DFT results

wurtzite GaN [P6_3mc, hexagonal], pair made of the H interstitial and substitutional Cd on the Ga site (H_i–Cd_Ga); DFT-HSE06; binding energy of the complex (energy released on pairing) for Cd_Ga⁻¹ + H_i⁺¹ → (Cd_Ga-H_i)⁰: 1.17 eV
zinc-blende GeSi, pair made of a vacant Ge site and substitutional B on the Si site (Va_Ge–B_Si), ordered alloy; DFT-HSE06 (remark: B_Si–v_Ge(0) can rearrange into a lower defect; B_Si(-1) can rearrange into a lower defect; v_Ge(0) can rearrange into a lower defect); binding energy of the complex (energy released on pairing) for p-type limit, EF = Ev: 0.61 eV; binding energy of the complex (energy released on pairing) for neutral defects: 0.61 eV